First-principles data

With r2SCAN, we obtain for the complex formed by a titanium dopant on a hafnium site and a native oxygen interstitial in monoclinic hafnia a binding energy (positive if they attract) (Ti_Hf(0) + O_i(+2) → Ti_Hf–O_i(+2)) of 0.44 eV, a binding energy (positive if they attract) (Ti_Hf(0) + O_i(+1) → Ti_Hf–O_i(+1)) of 0.31 eV, a binding energy (positive if they attract) (Ti_Hf(0) + O_i(0) → Ti_Hf–O_i(0)) of 0.07 eV, a binding energy (positive if they attract) (Ti_Hf(0) + O_i(-2) → Ti_Hf–O_i(-2)) of 0.27 eV, a binding energy (positive if they attract) (Ti_Hf(-1) + O_i(-2) → Ti_Hf–O_i(-3)) of -0.04 eV and a binding energy (positive if they attract) (Ti_Hf(-2) + O_i(-2) → Ti_Hf–O_i(-4)) of -0.28 eV.
Calculations on Pd<sub>15</sub>ScLa<sub>4</sub> (P4/mmm) with r2SCAN yield a volume of 18.0 Å³/atom.
With r2SCAN, we obtain for MoRh2Zn (P4/mmm) an interband ε2 (0.5 eV) of 42, an interband ε2 (0.75 eV) of 37, an interband ε2 (1 eV) of 31, an interband ε2 (1.25 eV) of 36, an interband ε2 (1.5 eV) of 37 and an interband ε2 (2 eV) of 28.
Calculations on Pd<sub>14</sub>TaZr (P4/mmm) with r2SCAN yield an electrons per atom (filled shells, Zr 4d) of 2.7, a band centre from the Fermi level (filled shells, Zr 4d) of -3.25 eV, an electrons per atom (filled shells, Ta 5d) of 3.5, a band centre from the Fermi level (filled shells, Ta 5d) of -3.40 eV, an electrons per atom (filled shells, Pd 4d) of 9.3 and a band centre from the Fermi level (filled shells, Pd 4d) of -2.75 eV.